Q: What does DFT (r2SCAN) give for amorphous Co70Si13B12P5 (remark: a learned potential made the glass; this method failed its lab check)?
A: The phonon thermal conductivity at 300 K is 0.89 W/m-K.

Task: estimate the DFT (r2SCAN) result for a-Co₇₅Fe₁₁B₁₄ (remark: a learned potential made the glass; this method failed its lab check).
Answer: phonon thermal conductivity at 300 K 0.96 W/m-K